According to DFT (r2SCAN), a random alloy of Co0.733Fe0.267Al (Pm-3m) has an average Co–Al nearest-neighbor distance of 2.45 Å and an average Fe–Al nearest-neighbor distance of 2.45 Å.
At the r²SCAN+rVV10 level, P-6m2 WC(11-20) on P-3m1 CaCd2P2(10-11), fit 4 (remark: this method failed a lab check: work of separation) shows an ideal work of separation (W<sub>sep</sub>) of 1.79 J m-2.
At the DFT (r2SCAN) level, monoclinic Cu<sub>3</sub>AsSe<sub>2</sub>S<sub>2</sub> (C2) shows a mean atomic volume of 19.7 Å^3/atom.
At the DFT (r2SCAN) level, monoclinic Nb<sub>2</sub>Sr<sub>3</sub>As<sub>4</sub> (P2<sub>1</sub>/c) shows a mean atomic volume of 27.0 Å^3/atom.
At the DFT (r2SCAN) level, Ba3Rh3In (Cmcm) shows a ΔH<sub>f</sub> of -0.35 eV/atom.
According to r²SCAN+U, orthorhombic Mn<sub>8</sub>Ca<sub>6</sub>Sr<sub>2</sub>O<sub>23</sub> (Pmm2) has a J<sub>s</sub> of 0.55 T and a spin polarization at the Fermi level of 100 %.
At the r²SCAN+rVV10 level, trigonal Cr<sub>2</sub>Mn<sub>3</sub>Te<sub>8</sub> (P-3m1) shows an average net Bader charge per Mn atom of 0.92 e, an average net Bader charge per Cr atom of 0.94 e and an average net Bader charge per Te atom of -0.58 e.
According to DFT (r2SCAN), tetragonal Sn<sub>2</sub>ZnBeAs<sub>4</sub> (I-4) has a lattice thermal conductivity along the most conductive direction at 300 K (BTE, r2SCAN) of 19.27 W/m-K.